Simulation summary

Within r²SCAN, Ba4CaSnNb2O12 (space group #166) is found to have a unit cell volume (hexagonal axes) of 874.2 Å³, a number of atoms in the cell of 60 and a volume per atom of 14.57 Å³.